Calculations on La6RuIrPt2 (space group R3) with r2SCAN (remark: metallic, and in good metals electrons carry most of the heat) yield a ratio of bulk to shear moduli (K/G) of 2.74, a longitudinal speed of sound of 2.92 km s⁻¹, a transverse acoustic velocity of 1.45 km s⁻¹, an average elastic wave velocity v<sub>m</sub> of 1.63 km s⁻¹, a Debye temperature of 155 K and a minimal lattice thermal conductivity (k<sub>min</sub>) of 0.33 W m⁻¹ K⁻¹.

With r2SCAN with HSE06 band edges, we obtain for Dy<sub>Ca</sub> in Ca<sub>4</sub>P<sub>6</sub>O<sub>19</sub> (space group P-1) (most favourable growth environment for this defect, position 2i, (x, y, z) = (0.1, 0.65, 0.33)) a ΔE<sub>f</sub>(q = +1) with the Fermi energy at the VBM of -3.12 eV and a ΔE<sub>f</sub>(q = -1) with the Fermi energy at the VBM of 5.64 eV.

Calculations on CsRbAg<sub>2</sub>HfSe<sub>4</sub> (space group P2) with r2SCAN+rVV10 yield a per-atom electron population of the occupied Cs(5p) states of 6.0, a normalized first moment of the occupied Cs 5p projected density of states about the VBM of -8.25 eV, a per-atom electron population of the occupied Rb(4p) states of 6.0, a normalized first moment of the occupied Rb 4p projected density of states about the VBM of -11.06 eV, a per-atom electron population of the occupied Ag(4d) states of 9.8 and a normalized first moment of the occupied Ag 4d projected density of states about the VBM of -3.50 eV.

Calculations on LiCoInF6 (space group P42nm) with HSE06 yield a computed bandgap energy of 4.44 eV.

With r2SCAN with HSE06 band edges, we obtain for crystalline Rh3Ir on amorphous Al2O3 with 7 O/nm² between them (remark: a learned potential made the glass; doubtful) a Schottky barrier Φ<sub>p</sub> of 1.997 eV.

Calculations on electrons in Ag<sub>2</sub>CdGeTe<sub>3</sub>Se (space group Cm) with r2SCAN+SOC (remark: The undoped crystal's own electrons and holes change the coefficient by 10 μV/K or more up to 10¹⁹ per cm³ at 600 K and up to 10¹⁹ at 900 K, and the second set's often at heavier doping and lower temperature too. Those values hang on the gap, and on giving electrons and holes the same relaxation time. r2SCAN usually makes a gap too narrow. HSE06 gives these bands a gap of 0.50 eV) yield a maximum S²σ/τ at 300 K for abs(S) ≥ 100 μV/K of 2.0 ×10¹⁰ W/(m K² s) and a maximum S²σ/τ at 600 K for abs(S) ≥ 100 μV/K of 11 ×10¹⁰ W/(m K² s).

Calculations on ScCo on BP(001) with r2SCAN with HSE06 band edges (remark: this method failed its lab check) yield a Schottky barrier Φ<sub>n</sub> of 0.34 eV and a Schottky barrier Φ<sub>p</sub> of 1.61 eV.

With HSE06, we obtain for a (11-20)-oriented Rb<sub>4</sub>BeP<sub>2</sub> surface (space group R-3m) (8.6 Å thin film) a mean nearest-neighbour distance of 2.743 Å, a vertical distance between the film's topmost and bottommost nuclei of 6.071 Å and a closest atom–atom distance of 1.993 Å.

Calculations on MgNi<sub>2</sub>Ge (space group Fm-3m) with r2SCAN yield a crystallographic density D<sub>x</sub> of 7.15 g cm⁻³, an energy above the lowest-energy combination of other phases of 113 meV/atom, an atomisation energy per atom of 3.96 eV atom⁻¹ and a DOS(E<sub>F</sub>) of 0.51 per eV per atom.

With r2SCAN+U, we obtain for Ra<sub>2</sub>NiPoO<sub>6</sub> (space group R-3m) an average Bader volume of Ra of 25.8 Å^3, an average Bader volume of Ni of 8.9 Å^3, an average Bader volume of Po of 11.4 Å^3 and an average Bader volume of O of 13.7 Å^3.

Calculations on VFeB (space group Pmma) with r2SCAN yield a per-atom electron population of the occupied V(3d) states of 3.9, an occupied V 3d band center relative to the Fermi level of -2.59 eV, a per-atom electron population of the occupied Fe(3d) states of 6.8, an occupied Fe 3d band center relative to the Fermi level of -2.57 eV, a per-atom electron population of the occupied B(2p) states of 2.7 and an occupied B 2p band center relative to the Fermi level of -4.26 eV.

With AM05, we obtain for Ta<sub>V</sub> in Ti<sub>5</sub>VN<sub>3</sub> (space group Cmmm) (substituted fraction x = 1/4) a near-Fermi-level density of states (DOS, window half-width ≈ 0.4 eV) of 0.534 states/eV per atom.

With r2SCAN with HSE06 band edges, we obtain for Sn<sub>Sb</sub> in Hf<sub>2</sub>Pd<sub>2</sub>AlSb (space group I-42d) (at the chemical potential limit most favorable to the defect) a formation energy (E<sub>F</sub> = E<sub>g</sub>/2) of 0.42 eV.

With r2SCAN+rVV10, we obtain for FrAuNpTe<sub>3</sub> (space group Cmcm) a zz component of the Fr electric-field-gradient tensor in its principal axis system of 11.3 ×10²¹ V/m² and a Fr quadrupolar asymmetry parameter η<sub>Q</sub> of 0.38.

Calculations on SiO<sub>2</sub> (space group Ia-3d) with r2SCAN yield an incompressibility of 81 GPa. Experiment gives SiO2 (amorphous, fused quartz) a bulk modulus of 36.5 GPa (approximate).

With r2SCAN, we obtain for BiCuOTe (space group P4/nmm) a bulk modulus of elasticity of 75.0 GPa.

Calculations on CuAu<sub>2</sub>AsSe<sub>4</sub> (space group I-42m) with PBEsol yield a near-Fermi-level density of states (DOS, window half-width ≈ 0.4 eV) of 0.507 states/eV per atom, a Hill shear modulus of 12.28 GPa, a modulus of elasticity (Hill average) of 34.81 GPa, a second-order elastic constant C<sub>11</sub> of 78.37 GPa, a second-order elastic constant C<sub>12</sub> of 60.30 GPa and a second-order elastic constant C<sub>13</sub> of 67.32 GPa.

With Boltzmann equation in r2SCAN, with Ag's mass set to 63.5, we obtain for kesterite AgCuZnSnSe<sub>4</sub> (temperature: 300, mass of: Ag, mass: 63.5) a wave-like tunneling fraction of the lattice thermal conductivity at 300 K from the Boltzmann transport equation in r2SCAN with the mass of one element altered of 4.59 %, a 4-phonon to total scattering rate ratio τ<sub>4ph</sub>⁻¹/τ<sub>tot</sub>⁻¹ for heat-carrying modes with one element's mass rescaled (phonon BTE, r2SCAN, 300 K) of 25.2 %, a phonon mean free path at 50% cumulative lattice thermal conductivity at 300 K (BTE, r2SCAN, one element's mass changed) of 104.6 nm, a r2SCAN phonon thermal conductivity in the a direction at 300 K from Boltzmann transport theory with one element's mass artificially altered of 2.61 W m⁻¹ K⁻¹, a phonon thermal conductivity along the b axis at T = 300 K from r²SCAN Boltzmann transport calculations with the mass of one atomic species modified of 2.61 W m⁻¹ K⁻¹ and a c-axis lattice thermal conductivity at 300 K from the Boltzmann transport equation in r2SCAN with the atomic mass of one element altered of 2.57 W m⁻¹ K⁻¹.

With r2SCAN+U, we obtain for CrPa(AsO<sub>4</sub>)<sub>2</sub> (space group Cm) an on-site magnetic moment m_Cr of 3.28 μB and an on-site magnetic moment m_Pa of -0.78 μB.

With r2SCAN, we obtain for NaPtAlO4 (space group Imma) a hole eff. mass (b direction) of 2.8 m_0.

Calculations on V<sub>B</sub> in Cd<sub>2</sub>B<sub>2</sub>O<sub>5</sub> (space group P-1) (lattice site 2i, frac. coords [0.32, 0.87, 0.18]) with r2SCAN with HSE06 band edges yield a (2+/+) CTL above the VBM of 0.79 eV, a (2+/+) CTL below the CBM of 3.57 eV, a (+/0) CTL above the VBM of 1.25 eV, a (+/0) CTL below the CBM of 3.10 eV, a (0/-) CTL above the VBM of 2.31 eV and a (0/-) CTL below the CBM of 2.05 eV.

With r2SCAN, we obtain for Ta<sub>4</sub>MoC<sub>4</sub> (space group I4/m) a unit cell dimension a of 6.939 Å, a unit cell dimension c of 4.446 Å, a crystallographic density D<sub>x</sub> of 13.46 g cm⁻³ and a mean nearest-neighbour distance of 2.136 Å.

Calculations on LaMgRuIn<sub>3</sub> (space group Pmma) with r2SCAN yield a ΔE<sub>f</sub> of -0.45 eV atom⁻¹.

Calculations on holes in BiInSe3 (space group R3m) with r2SCAN+SOC (remark: The undoped crystal's own electrons and holes change the coefficient by 10 μV/K or more up to 10¹⁸ per cm³ at 600 K and up to 10¹⁹ at 900 K, and the second set's often at heavier doping and lower temperature too. Those values hang on the gap, and on giving electrons and holes the same relaxation time. r2SCAN usually makes a gap too narrow. HSE06 gives these bands a gap of 0.64 eV) yield a thermoelectric power (TEP) at 300 K with doping of 1e+18 per cubic centimetre of 402 μV/K, a thermoelectric power (TEP) at 300 K with doping of 1e+19 per cubic centimetre of 207 μV/K, a thermoelectric power (TEP) at 300 K with doping of 1e+20 per cubic centimetre of 77 μV/K and a thermoelectric power (TEP) at 300 K with doping of 1e+21 per cubic centimetre of 47 μV/K.